Computed values

formula & space group & functional & result \\
\hline
W$_2$Ta$_2$CN & No. 10 & DFT-r2SCAN & unit-cell volume 77.89 Å³; number of formula units Z 1 \\
CaP$_4$ & No. 14 & DFT-PBEsol & unit cell volume (10 atoms) 225.7 Å³; volume per atom 22.57 Å³ \\
Ba3SnTa2O9 & P-3m1 & DFT-PBEsol & unit-cell volume 229.8 Å³; number of formula units Z 1; volume per atom 15.32 Å³ \\
ZrYB$_4$ & No. 71 & DFT-r2SCAN & unit cell volume 133.8 Å³; number of formula units Z 2 \\